- As1 Mg1 Rb1 S3 (space group P2₁/m): r2SCAN+rVV10 nearest neighbours (As–S) 2.23 Å, nearest neighbours (Mg–S) 2.41 Å, nearest neighbours (Rb–S) 3.32 Å
- Lu5As2O10Cl (space group C2/m): r2SCAN meta-GGA nearest neighbours (As–O) 1.75 Å, nearest neighbours (Lu–O) 2.16 Å, nearest neighbours (As–Cl) 2.98 Å
- Ag1 Pd5 Si1 (space group P4/mmm): r2SCAN meta-GGA nearest neighbours (Pd–Si) 2.42 Å, nearest neighbours (Pd–Ag) 2.79 Å
- C₆H₁₆CaN₁₄O₁₀ (space group P1̄): r2SCAN+rVV10 nearest neighbours (O–H) 0.97 Å, nearest neighbours (N–N) 1.28 Å, nearest neighbours (C–N) 1.31 Å, nearest neighbours (C–O) 1.34 Å, nearest neighbours (Ca–O) 2.31 Å
- CaReBr6 (space group R-3): r2SCAN+rVV10 nearest neighbours (Re–Br) 2.52 Å, nearest neighbours (Ca–Br) 2.90 Å
- Br2 Cl1 In1 Pb1 (space group Cmcm): r2SCAN+rVV10 nearest neighbours (Pb–Cl) 2.87 Å, nearest neighbours (Pb–Br) 3.03 Å, nearest neighbours (In–Cl) 3.11 Å
- Pu3 Rb4 Sb1 Te8 (space group R3̄m): r2SCAN+rVV10 nearest neighbours (Sb–Te) 3.11 Å, nearest neighbours (Pu–Te) 3.16 Å, nearest neighbours (Rb–Te) 3.62 Å
- Ca3 Fe1 Mn7 O24 Sr5 (space group Cm): r2SCAN+U nearest neighbours (Mn–O) 1.86 Å, nearest neighbours (Fe–O) 1.88 Å, nearest neighbours (Ca–O) 2.39 Å, nearest neighbours (Sr–O) 2.48 Å
- Ba1 Ge1 K2 O4 (space group I4̄): r2SCAN meta-GGA nearest neighbours (Ge–O) 1.77 Å, nearest neighbours (Ba–O) 2.52 Å, nearest neighbours (K–O) 2.59 Å
- Cr5 Fe1 Rh6 (space group Immm): r2SCAN meta-GGA nearest neighbours (Fe–Rh) 2.62 Å, nearest neighbours (Cr–Rh) 2.63 Å
- Ir1 Sb5 Y10 (space group Pmc2₁): r2SCAN+rVV10 nearest neighbours (Y–Ir) 2.76 Å, nearest neighbours (Y–Sb) 3.00 Å
- Be1 Cd3 S4 (space group P4̄3m): r2SCAN meta-GGA nearest neighbours (Be–S) 2.16 Å, nearest neighbours (Cd–S) 2.54 Å